First-principles data

DFT-PBEsol gives triclinic MgSn(OH)6 in P1 a unit cell volume (14 atoms) of 109.5 Å³.

DFT-PBEsol gives tetragonal Cu9Zn2Ge in P4/mmm a unit cell volume (12 atoms) of 143.0 Å³ and a volume per atom of 11.91 Å³.